Computed values

Task: estimate the DFT (LDA) result for Ca8AgPd3 (space group P422).
Answer: computed band-gap energy 0.0 eV

Task: estimate the r2SCAN+U result for orthorhombic CsAgNpCl6 (space group Imma).
Answer: saturation magnetisation μ_0M_s 0.11 T